Computed values

Crystal & Symmetry & Functional & Result \\
\hline
CaMgSe2 & R3m & DFT-r2SCAN & unit-cell volume (hexagonal axes, Z = 3) 280.6 Å³; volume per atom 23.39 Å³ \\
HgO7Zn6 & R3, rhombohedral & r²SCAN+rVV10 & unit-cell volume (hexagonal axes, 42 atoms) 518.3 Å³; volume per atom 12.34 Å³ \\